First-principles data

1. wurtzite ZnO (space group P63mc): PET-OMAD-S+D3(BJ) (machine-learned potential) unit cell volume (4 atoms) 46.40 Å³, volume per atom 11.60 Å³
2. Ta8ZrNb (space group P-1): r²SCAN unit cell volume 184.8 Å³, number of atoms in the cell 10
3. Cd₃SnSe₄ (space group I4̄2m): MACE-MPA-0 (machine-learned potential) unit cell volume (Z = 2) 521.4 Å³
4. GdW₂O₆N (space group Pa3̄): r²SCAN unit cell volume 886.8 Å³, number of formula units Z 4, volume per atom 22.17 Å³
5. Ag₄Ta₇(PF₆)F₄₂ (space group P1): r²SCAN+D4 unit cell volume 852.6 Å³, number of atoms in the cell 60
6. rock-salt zirconium(III) nitride: PBEsol unit cell volume 94.28 Å³, number of atoms in the cell 8
7. Heusler MnCo₂Si: r²SCAN unit cell volume (Z = 4) 174.1 Å³
8. TaNbN₂ (space group Imm2): LDA unit cell volume 84.84 Å³, number of formula units Z 2